Simulation summary

Q: What does r2SCAN with the coupling to phonons give for Dy2Hg3 [I4/mmm]?
A: The Sommerfeld coefficient γ in r2SCAN is 7.88 mJ/(mol K²).

Q: What does r2SCAN with the coupling to phonons give for Hf3ZrN2 [Pm]?
A: The Sommerfeld coefficient γ in r2SCAN is 8.22 mJ/(mol K²).